Simulation summary

alpha-molybdenum monoboride, dilute Mg<sub>Mo</sub>; r2SCAN meta-GGA; heat of solution at saturation: 0.42 eV; change of volume: 0.7 Å³ per solute atom
WC-type niobium nitride, Au in dilute solid solution; r2SCAN meta-GGA (remark: it replaces Nb); heat of solution at saturation: 4.12 eV; change of volume: 3.2 Å³ per solute atom